Calculated properties

## IrPt2Zn6 in C2/m
r2SCAN meta-GGA results
shear elastic modulus: 56.3 GPa
modulus of elasticity: 150 GPa
Poisson's ratio (μ): 0.33
ρ_calc: 12.8 g/cc
bulk modulus −V(∂P/∂V): 149 GPa
universal anisotropy factor AU: 1.1

## SrCd4Sn2 in Cmmm
r2SCAN meta-GGA results
shear elastic modulus: 13 GPa
modulus of elasticity: 35 GPa